Q: What does DFT (PBEsol) give for Bi2CN2O2 (P63/mmc)?
A: The cell volume V (Z = 2) is 216.9 Å³ and the volume per atom is 15.49 Å³.

Task: estimate the DFT (PBEsol) result for LaNNiSi (P4/nmm).
Answer: conventional cell volume 119.2 Å³ and number of atoms in the cell 8

Q: What does r2SCANh give for CdHgMg4S6 (P3m1)?
A: The cell volume (Z = 1) is 282.4 Å³.

Task: estimate the PET-OMat-S (machine-learned potential) result for Zr4Nb4Bi3Sb (Amm2).
Answer: unit cell volume 538.8 Å³ and number of formula units Z 2

Q: What does DFT (PBEsol) give for LaO4Te4Y3 (C2)?
A: The volume of the unit cell is 500.6 Å³ and the number of formula units Z is 2.

Q: What does hybrid DFT (HSE06) give for CdInSrZn2 (Imm2)?
A: The volume of the unit cell is 242.9 Å³ and the number of atoms in the cell is 10.

Q: What does DFT (PBE) give for Al2GeO6Sn (R3)?
A: The cell volume V (hexagonal axes, 30 atoms) is 320.7 Å³.

Task: estimate the SevenNet-l3i5 (machine-learned potential) result for Cu2LiS4Sb (I-42m).
Answer: unit cell volume 328.5 Å³ and number of atoms in the cell 16